{"compound": "Sr3IrGa", "space_group": "Pmmn", "method": "r2SCAN meta-GGA", "average Bader charge of Sr [e]": 1.20, "average Bader charge of Ir [e]": -2.36, "average Bader charge of Ga [e]": -1.25}
{"compound": "MgGa2Se2S2", "space_group": "R-3m", "system": "Ga vacancy, in the growth that favours it most", "method": "r2SCAN+rVV10 with HSE06 band edges", "remark": "further charges may be stable", "formation energy (E_F = E_g/2) [eV]": 1.89}
{"compound": "Ta6C2N", "space_group": "Pbcn, orthorhombic", "method": "r2SCAN meta-GGA", "shear elastic modulus [GPa]": 158, "Young modulus [GPa]": 401}
{"compound": "LaIn0.75Y0.25O3", "space_group": "Pnma, orthorhombic", "system": "random solid solution", "method": "HSE06 hybrid DFT", "calculated band gap in the presence of spin-orbit coupling [eV]": 4.78, "calculated bowing constant of the band gap [eV]": 0.32}
{"compound": "Y3Ag3HfTe8", "space_group": "R-3m", "method": "r2SCAN+rVV10", "energy separation between the two highest valence bands [eV]": 0.00}
{"compound": "Cs2SnI2Cl4", "space_group": "I4/mmm, tetragonal", "method": "r2SCAN+rVV10", "electron occupation of the 5p subshell per cesium atom": 6.0, "cesium 5p band centre (filled states only, valence band top at zero) [eV]": -6.87, "electron occupation of the 5s subshell per tin atom": 1.1, "tin 5s band centre (filled states only, valence band top at zero) [eV]": -7.81, "electron occupation of the 5p subshell per tin atom": 1.9, "electron occupation of the 5p subshell per iodine atom": 5.3}
{"compound": "Tl3Bi2Cl6F3", "space_group": "P321", "method": "r2SCAN+rVV10", "main component V_zz of the EFG tensor at Bi [×10²¹ V/m²]": -11.6, "asymmetry parameter of the electric field gradient at Bi": 0.00, "Bi quadrupolar coupling constant C_Q (absolute value) [MHz]": 119, "highest NQR transition frequency for Bi [MHz]": 19.8, "main component V_zz of the EFG tensor at Cl [×10²¹ V/m²]": 8.52, "asymmetry parameter of the electric field gradient at Cl": 0.31}
{"compound": "C9H9N3O6RbS2V", "space_group": "P-1, triclinic", "method": "r2SCAN+rVV10", "electron occupation of the 2p subshell per oxygen atom": 4.6, "oxygen 2p band centre (filled states only, valence band top at zero) [eV]": -3.51, "electron occupation of the 2p subshell per nitrogen atom": 2.8, "nitrogen 2p band centre (filled states only, valence band top at zero) [eV]": -5.47, "electron occupation of the 1s subshell per hydrogen atom": 0.6, "hydrogen 1s band centre (filled states only, valence band top at zero) [eV]": -6.15}
{"compound": "NbW4Mo", "space_group": "C2/m, monoclinic", "method": "r2SCAN meta-GGA", "4d-projected local density of states at the Fermi level per eV per niobium atom": 0.31, "5d-projected local density of states at the Fermi level per eV per tungsten atom": 0.29, "4d-projected local density of states at the Fermi level per eV per molybdenum atom": 0.32}
{"compound": "RbNaNiAs2", "space_group": "Cmcm", "method": "r2SCAN meta-GGA", "dE_g/dP [meV/GPa]": -24.3, "calculated slope of E_g versus the natural logarithm of volume [eV]": 0.69, "calculated direct-gap volume deformation potential a_V [eV]": 0.36, "incompressibility K [GPa]": 28.5}
{"compound": "P4/nmm PbClF(001) on P4/nmm BiOI(001)", "method": "r2SCAN+rVV10", "work per unit area to separate the interface into two free surfaces [J/m^2]": 0.328, "shortest nearest-neighbour distance across the interface [angstrom]": 3.80, "interfacial dipole [eV]": 0.516}
{"compound": "MgTiO3", "space_group": "Cmcm, orthorhombic", "system": "same cell size and shape as MgSiO3", "method": "MACE-MPA-0 (machine-learned potential)", "lowest zone-centre optic mode frequency (negative when imaginary) [cm⁻¹]": 14.68}